First-principles data

rhombohedral Ac₄Ir₂S (space group No. 166) by r2SCAN+rVV10 -> principal component of the electric field gradient at the sulfur site -0.54 ×10²¹ V/m², asymmetry parameter η of the S EFG tensor 0.00, abs(CQ) for S 0.911 MHz, maximum sulfur nuclear quadrupole resonance (NQR) frequency 0.456 MHz
rhombohedral Sc₈As₄PS₃ (space group No. 166) by r²SCAN -> principal component of the electric field gradient at the phosphorus site -0.36 ×10²¹ V/m², asymmetry parameter η of the P EFG tensor 0.00, principal component of the electric field gradient at the sulfur site -0.76 ×10²¹ V/m², asymmetry parameter η of the S EFG tensor 0.89, abs(CQ) for S 1.28 MHz, maximum sulfur nuclear quadrupole resonance (NQR) frequency 0.720 MHz
monoclinic K₂SrPbO₄ (space group No. 10) by r²SCAN -> principal component of the electric field gradient at the strontium site 10.3 ×10²¹ V/m², asymmetry parameter η of the Sr EFG tensor 0.88, abs(CQ) for Sr 75.7 MHz, maximum strontium nuclear quadrupole resonance (NQR) frequency 11.8 MHz, principal component of the electric field gradient at the lead site -30.6 ×10²¹ V/m², asymmetry parameter η of the Pb EFG tensor 0.51
WO3 (space group Pbcm) by r²SCAN -> principal component of the electric field gradient at the tungsten site 15.6 ×10²¹ V/m², asymmetry parameter η of the W EFG tensor 0.90
orthorhombic La₁₂Ni₅Zn (space group No. 71) by r²SCAN -> principal component of the electric field gradient at the zinc site -1.70 ×10²¹ V/m², asymmetry parameter η of the Zn EFG tensor 0.12, abs(CQ) for Zn 5.02 MHz, maximum zinc nuclear quadrupole resonance (NQR) frequency 1.50 MHz
K6AtCl5 (space group C2/m) by r2SCAN+rVV10 -> principal component of the electric field gradient at the astatine site -2.01 ×10²¹ V/m², asymmetry parameter η of the At EFG tensor 0.19
monoclinic ordered CsHg₀.₅Cd₀.₅Br₃ (space group No. 14) by r2SCAN+rVV10 -> principal component of the electric field gradient at the cesium site 2.28 ×10²¹ V/m², asymmetry parameter η of the Cs EFG tensor 0.58, abs(CQ) for Cs 0.189 MHz, maximum cesium nuclear quadrupole resonance (NQR) frequency 0.039 MHz, principal component of the electric field gradient at the cadmium site 6.55 ×10²¹ V/m², asymmetry parameter η of the Cd EFG tensor 0.10
tetragonal Ti₃Mn₅B₂ (space group No. 127) by r²SCAN -> principal component of the electric field gradient at the boron site -0.49 ×10²¹ V/m², asymmetry parameter η of the B EFG tensor 0.04, abs(CQ) for B 0.484 MHz, maximum boron nuclear quadrupole resonance (NQR) frequency 0.242 MHz
monoclinic Ca₂VN₃ (space group No. 15) by r²SCAN -> principal component of the electric field gradient at the vanadium site 3.52 ×10²¹ V/m², asymmetry parameter η of the V EFG tensor 0.93, abs(CQ) for V 4.43 MHz, maximum vanadium nuclear quadrupole resonance (NQR) frequency 0.859 MHz
trigonal Mg₂NiI₆ (space group No. 162) by r2SCAN+U+rVV10 -> principal component of the electric field gradient at the magnesium site 0.067 ×10²¹ V/m², asymmetry parameter η of the Mg EFG tensor 0.00, abs(CQ) for Mg 0.322 MHz, maximum magnesium nuclear quadrupole resonance (NQR) frequency 0.097 MHz, principal component of the electric field gradient at the nickel site 0.124 ×10²¹ V/m², asymmetry parameter η of the Ni EFG tensor 0.00
orthorhombic stannous sulfide (space group No. 63) by r2SCAN+rVV10 -> principal component of the electric field gradient at the tin site -18.6 ×10²¹ V/m², asymmetry parameter η of the Sn EFG tensor 0.77, principal component of the electric field gradient at the sulfur site -1.72 ×10²¹ V/m², asymmetry parameter η of the S EFG tensor 0.73, abs(CQ) for S 2.88 MHz, maximum sulfur nuclear quadrupole resonance (NQR) frequency 1.56 MHz
monoclinic Sc₈CoAg₂ (space group No. 12) by r²SCAN -> principal component of the electric field gradient at the cobalt site -3.36 ×10²¹ V/m², asymmetry parameter η of the Co EFG tensor 0.49, abs(CQ) for Co 34.2 MHz, maximum cobalt nuclear quadrupole resonance (NQR) frequency 7.14 MHz, principal component of the electric field gradient at the silver site -8.75 ×10²¹ V/m², asymmetry parameter η of the Ag EFG tensor 0.35
tetragonal MoRh₅In₄ (space group No. 123) by r²SCAN -> principal component of the electric field gradient at the molybdenum site 4.44 ×10²¹ V/m², asymmetry parameter η of the Mo EFG tensor 0.00, abs(CQ) for Mo 2.36 MHz, maximum molybdenum nuclear quadrupole resonance (NQR) frequency 0.709 MHz
hexagonal C₉H₁₄AgN₅S₃ (space group No. 176) by r2SCAN+rVV10 -> principal component of the electric field gradient at the silver site -2.35 ×10²¹ V/m², asymmetry parameter η of the Ag EFG tensor 0.00, principal component of the electric field gradient at the sulfur site 20.7 ×10²¹ V/m², asymmetry parameter η of the S EFG tensor 0.02, abs(CQ) for S 34.7 MHz, maximum sulfur nuclear quadrupole resonance (NQR) frequency 17.3 MHz
Sr2Au3Al4Sn (space group P-4m2) by r²SCAN -> principal component of the electric field gradient at the strontium site 3.13 ×10²¹ V/m², asymmetry parameter η of the Sr EFG tensor 0.53, abs(CQ) for Sr 23.1 MHz, maximum strontium nuclear quadrupole resonance (NQR) frequency 3.76 MHz, principal component of the electric field gradient at the tin site -18.1 ×10²¹ V/m², asymmetry parameter η of the Sn EFG tensor 0.00
C26H24CdF2N8O10 (space group P-1) by r2SCAN+rVV10 -> principal component of the electric field gradient at the cadmium site -10.0 ×10²¹ V/m², asymmetry parameter η of the Cd EFG tensor 0.56, principal component of the electric field gradient at the fluorine site 28.7 ×10²¹ V/m², asymmetry parameter η of the F EFG tensor 0.07
orthorhombic CsK₂GaBi₂ (space group No. 72) by r2SCAN+rVV10 -> principal component of the electric field gradient at the cesium site -13.8 ×10²¹ V/m², asymmetry parameter η of the Cs EFG tensor 0.02, abs(CQ) for Cs 1.14 MHz, maximum cesium nuclear quadrupole resonance (NQR) frequency 0.245 MHz, principal component of the electric field gradient at the potassium site -2.26 ×10²¹ V/m², asymmetry parameter η of the K EFG tensor 0.16
tetragonal La₈Bi₅Se (space group No. 82) by r2SCAN+rVV10 -> principal component of the electric field gradient at the selenium site 7.50 ×10²¹ V/m², asymmetry parameter η of the Se EFG tensor 0.00
tetragonal Ba₂Au₄Zn₃Al (space group No. 115) by r²SCAN -> principal component of the electric field gradient at the barium site 2.41 ×10²¹ V/m², asymmetry parameter η of the Ba EFG tensor 0.43, abs(CQ) for Ba 13.8 MHz, maximum barium nuclear quadrupole resonance (NQR) frequency 7.10 MHz, principal component of the electric field gradient at the aluminum site 0.11 ×10²¹ V/m², asymmetry parameter η of the Al EFG tensor 0.00
orthorhombic RhAgZn₆ (space group No. 25) by r²SCAN -> principal component of the electric field gradient at the rhodium site 2.70 ×10²¹ V/m², asymmetry parameter η of the Rh EFG tensor 0.72, principal component of the electric field gradient at the silver site -2.79 ×10²¹ V/m², asymmetry parameter η of the Ag EFG tensor 0.33
tetragonal HfV₄Mn₅ (space group No. 123) by r²SCAN -> principal component of the electric field gradient at the hafnium site -13.8 ×10²¹ V/m², asymmetry parameter η of the Hf EFG tensor 0.00, abs(CQ) for Hf 1124 MHz, maximum hafnium nuclear quadrupole resonance (NQR) frequency 241 MHz
hexagonal YPd₂Ga (space group No. 194) by r²SCAN -> principal component of the electric field gradient at the yttrium site -4.84 ×10²¹ V/m², asymmetry parameter η of the Y EFG tensor 0.00, principal component of the electric field gradient at the gallium site 9.56 ×10²¹ V/m², asymmetry parameter η of the Ga EFG tensor 0.00, abs(CQ) for Ga 39.5 MHz, maximum gallium nuclear quadrupole resonance (NQR) frequency 19.8 MHz
YCoSiN (space group P4/nmm) by r²SCAN -> principal component of the electric field gradient at the yttrium site -7.89 ×10²¹ V/m², asymmetry parameter η of the Y EFG tensor 0.00, principal component of the electric field gradient at the cobalt site 0.83 ×10²¹ V/m², asymmetry parameter η of the Co EFG tensor 0.00, abs(CQ) for Co 8.41 MHz, maximum cobalt nuclear quadrupole resonance (NQR) frequency 1.80 MHz
rhombohedral CaSc₂Pd₄Ga (space group No. 166) by r²SCAN -> principal component of the electric field gradient at the calcium site 0.02 ×10²¹ V/m², principal component of the electric field gradient at the scandium site 2.80 ×10²¹ V/m², asymmetry parameter η of the Sc EFG tensor 0.00, abs(CQ) for Sc 14.9 MHz, maximum scandium nuclear quadrupole resonance (NQR) frequency 3.19 MHz, principal component of the electric field gradient at the gallium site -3.22 ×10²¹ V/m²